DFT results

1. L10 MnIr (P4/mmm, tetragonal): r²SCAN G 151 GPa, Young's modulus E 369 GPa, Poisson's ratio 0.23, crystal density 15.1 g cm⁻³, bulk modulus −V(∂P/∂V) 225 GPa, universal anisotropy factor A$_U$ 0.61
2. orthorhombic intermetallic TaNbGa$_2$ (Pmc2$_1$, orthorhombic): r²SCAN G 95.2 GPa, Young's modulus E 242 GPa, Poisson's ratio 0.27, crystal density 10.5 g cm⁻³, bulk modulus −V(∂P/∂V) 177 GPa, universal anisotropy factor A$_U$ 0.67